Ga4AuIrSc2 [Amm2, orthorhombic] / r²SCAN / atomic volume 17.1 A^3/atom